r2SCAN meta-GGA predicts that TiFe2Ni (space group P4/mmm) has a total spin moment of 3.81 μB per formula unit.
r2SCAN+rVV10 gives gamma-Be2(BO3)F a net magnetic moment of 0.00 μB per formula unit.
GAM predicts that HfZr2VN4 (space group Pmmm) (remark: another spin order may be lower) has a magnetic moment per formula unit of 2.02 μB.
r2SCAN meta-GGA predicts that PdPt (space group P63/mmc) has a total spin moment per formula unit of 0.8 μB.
r2SCAN meta-GGA predicts that BiScO4 (space group Cmmm) has a magnetic moment of 0.00 μB/formula unit.
r2SCAN meta-GGA gives BaMn2Bi2 (space group I4/mmm) a net magnetic moment per f.u. of 0.00 μ_B.
r2SCAN meta-GGA gives Hf3CoC (space group Cmcm) a magnetic moment of 0.00 μB/formula unit.
r2SCAN+rVV10 predicts that zinc tetrafluoroberyllate (space group I-4) has a magnetic moment of 0.00 μB per formula unit.
r2SCANh gives Li2MgO2 (space group Fdd2) a magnetic moment of 0.00 μB per formula unit.
r2SCAN meta-GGA gives Pt8Si3S (space group P4/nmm) a magnetic moment per formula unit of 0.00 μB.
r2SCAN meta-GGA gives AgHf3Ti6S18 (space group P-3m1) a magnetic moment of 0.00 μB per formula unit.
r2SCAN+rVV10 gives Fe2HfGe (space group Fm-3m) a net magnetic moment per f.u. of 0.00 μ_B.